Simulation summary

HfO2 in P42/nmc
functional: GGA-PBE
unit cell volume (Z = 2): 68.14 Å³
volume per atom: 11.36 Å³

Ag2CdSnS4 in Pm
functional: DFT-LDA
conventional cell volume (8 atoms): 186.7 Å³

monoclinic Nb6C5 in No. 12
functional: GGA-PBE
conventional cell volume (Z = 2): 269.2 Å³

HfZr2C3 in P3m1
functional: GGA-PBEsol
cell volume (Z = 1): 95.39 Å³

cadmium zinc selenide (CdZn2Se3) in No. 9
functional: GGA-PBE
cell volume V (24 atoms): 612.1 Å³

rubidium copper oxide (Rb7Cu6O13) in No. 63
functional: r2SCAN+U
cell volume V: 2082 Å³
number of atoms in the cell: 104

D03 LaMg3
functional: r²SCAN
unit-cell volume (16 atoms): 422.0 Å³

TaCo2 in Cmmm
functional: PET-OMat-S (machine-learned potential)
unit cell volume: 153.1 Å³
number of formula units Z: 4

scheelite-type NaO4I in I41/a
functional: GGA-PBEsol
cell volume V: 337.6 Å³
number of formula units Z: 4

yttrium lutetium aluminum oxide (Y2LuAlO) in No. 123
functional: GGA-PBEsol
unit cell volume (Z = 1): 99.62 Å³

Ba-Pd-Zn compound Ba3Pd2Zn3 in No. 63
functional: r²SCAN
conventional cell volume (Z = 4): 883.5 Å³

CaZrIr2 in P4/mmm
functional: GGA-PBEsol
volume of the unit cell: 73.52 Å³
number of formula units Z: 1

Mg-Zn-La-In compound MgZnLa2In2 in No. 71
functional: r2SCAN+SOC
volume of the conventional unit cell: 331.5 Å³
number of formula units Z: 2
volume per atom: 27.62 Å³

MoReS2Te2 in Imm2
functional: MACE-MPA-0 (machine-learned potential)
cell volume (Z = 4): 533.0 Å³

KHCl2 in No. 166
functional: vdW-DF2
volume of the conventional unit cell (hexagonal axes, Z = 3): 366.8 Å³

Na2CdZn3AlGaO8 in P1
functional: HSE
conventional cell volume: 204.3 Å³
number of formula units Z: 1
volume per atom: 12.77 Å³